{"compound": "Rb₂KIrH₆", "space_group": "Fm3̄m", "method": "r2SCAN meta-GGA", "Rb 4p PDOS per atom integrated over occupied states": 6.0, "rubidium 4p band centre (filled states only, valence band top at zero) [eV]": -10.37, "K 3p PDOS per atom integrated over occupied states": 6.0, "potassium 3p band centre (filled states only, valence band top at zero) [eV]": -14.06, "Ir 5d PDOS per atom integrated over occupied states": 8.1, "iridium 5d band centre (filled states only, valence band top at zero) [eV]": -0.94}
{"compound": "Ti₄Ni₂C", "space_group": "Fd3̄m", "method": "r2SCAN meta-GGA", "Ti 3d PDOS per atom integrated over occupied states": 2.9, "mean energy of the filled titanium 3d states measured from the Fermi level [eV]": -2.06, "Ni 3d PDOS per atom integrated over occupied states": 8.8, "mean energy of the filled nickel 3d states measured from the Fermi level [eV]": -2.48, "C 2p PDOS per atom integrated over occupied states": 3.4, "mean energy of the filled carbon 2p states measured from the Fermi level [eV]": -3.48}
{"compound": "Y₈NiAg₂", "space_group": "C2/m", "method": "r2SCAN meta-GGA", "Y 4d PDOS per atom integrated over occupied states": 2.1, "mean energy of the filled yttrium 4d states measured from the Fermi level [eV]": -1.22, "Ni 3d PDOS per atom integrated over occupied states": 8.8, "mean energy of the filled nickel 3d states measured from the Fermi level [eV]": -2.04, "Ag 4d PDOS per atom integrated over occupied states": 9.7, "mean energy of the filled silver 4d states measured from the Fermi level [eV]": -5.22}
{"compound": "Ba₃Pt₂Bi₃", "space_group": "Cmcm", "method": "r²SCAN+rVV10", "Ba 5p PDOS per atom integrated over occupied states": 6.0, "mean energy of the filled barium 5p states measured from the Fermi level [eV]": -13.68, "Pt 5d PDOS per atom integrated over occupied states": 9.3, "mean energy of the filled platinum 5d states measured from the Fermi level [eV]": -2.67, "Bi 6s PDOS per atom integrated over occupied states": 1.8, "mean energy of the filled bismuth 6s states measured from the Fermi level [eV]": -10.77}
{"compound": "Sc₂AgSn₃", "space_group": "C2/c", "method": "r2SCAN meta-GGA", "Sn 5p PDOS per atom integrated over occupied states": 2.9, "mean energy of the filled tin 5p states measured from the Fermi level [eV]": -2.80}
{"compound": "Ti6In2P", "space_group": "P-62m", "method": "r2SCAN meta-GGA", "P 3p PDOS per atom integrated over occupied states": 3.8, "mean energy of the filled phosphorus 3p states measured from the Fermi level [eV]": -4.45}
{"compound": "Cs₃Sb₂Br₃Cl₆", "space_group": "P3̄m1", "method": "r²SCAN+rVV10", "Cs 5p PDOS per atom integrated over occupied states": 6.0, "cesium 5p band centre (filled states only, valence band top at zero) [eV]": -7.88, "Sb 5s PDOS per atom integrated over occupied states": 1.9, "antimony 5s band centre (filled states only, valence band top at zero) [eV]": -7.92, "Sb 5p PDOS per atom integrated over occupied states": 2.1, "Br 4p PDOS per atom integrated over occupied states": 5.5}
{"compound": "MnPd₆Cu", "space_group": "P4/mmm", "method": "r2SCAN meta-GGA", "Mn 3d PDOS per atom integrated over occupied states": 5.4, "mean energy of the filled manganese 3d states measured from the Fermi level [eV]": -2.94, "Pd 4d PDOS per atom integrated over occupied states": 9.3, "mean energy of the filled palladium 4d states measured from the Fermi level [eV]": -2.68, "Cu 3d PDOS per atom integrated over occupied states": 9.8, "mean energy of the filled copper 3d states measured from the Fermi level [eV]": -2.07}
{"compound": "Sb₂AsSe₂", "space_group": "C2/m", "method": "r²SCAN+rVV10", "Sb 5s PDOS per atom integrated over occupied states": 1.8, "antimony 5s band centre (filled states only, valence band top at zero) [eV]": -8.83, "Sb 5p PDOS per atom integrated over occupied states": 2.7, "As 4s PDOS per atom integrated over occupied states": 1.8, "arsenic 4s band centre (filled states only, valence band top at zero) [eV]": -10.68, "As 4p PDOS per atom integrated over occupied states": 3.3}
{"compound": "Sc₆TiS₈", "space_group": "Fm3̄m", "method": "r2SCAN meta-GGA", "Sc 3d PDOS per atom integrated over occupied states": 1.9, "Ti 3d PDOS per atom integrated over occupied states": 2.9, "mean energy of the filled titanium 3d states measured from the Fermi level [eV]": -2.19, "S 3p PDOS per atom integrated over occupied states": 4.8, "mean energy of the filled sulfur 3p states measured from the Fermi level [eV]": -5.04}
{"compound": "Hf2Pd9Bi", "space_group": "P4/mmm", "method": "r2SCAN meta-GGA", "Hf 5d PDOS per atom integrated over occupied states": 2.7, "mean energy of the filled hafnium 5d states measured from the Fermi level [eV]": -3.64, "Pd 4d PDOS per atom integrated over occupied states": 9.3, "mean energy of the filled palladium 4d states measured from the Fermi level [eV]": -3.42, "Bi 6s PDOS per atom integrated over occupied states": 1.7, "mean energy of the filled bismuth 6s states measured from the Fermi level [eV]": -11.53}
{"compound": "C₁₂H₁₃ClO", "space_group": "Cc", "method": "r²SCAN+rVV10", "Cl 3p PDOS per atom integrated over occupied states": 5.1, "chlorine 3p band centre (filled states only, valence band top at zero) [eV]": -3.80}